r2SCAN meta-GGA predicts that La₂Pt₄AgP₃ [P4̄m2, No. 115] has a ρ × λ (worst axis) of 33.1 ×10⁻¹⁶ Ω m².
GGA-PBEsol predicts that C40 NbSi₂ has a logarithmic average phonon frequency ω_log of 28.9 meV, a clean-limit London penetration depth of 68 nm, a ξ_0 (clean limit) of 2625 nm and a λ⟨ω²⟩ of 365 meV².
GGA-PBEsol predicts that Ca₂SnTe₃ [P3̄m1, No. 164] has a volume of 31.4 A^3/atom.
r2SCAN meta-GGA predicts that Ba2SiSe4 [P21/m] has an E_f of -1.71 eV/atom.